- Au2CaZn4 (P4_2/mnm, no. 136): r2SCAN meta-GGA field gradient Vzz (Ca) -1.29 ×10²¹ V/m², field gradient's asymmetry (Ca) 0.46, quadrupole coupling size (Ca) 1.27 MHz, highest NQR line (Ca) 0.267 MHz, field gradient Vzz (Zn) 4.29 ×10²¹ V/m², field gradient's asymmetry (Zn) 0.24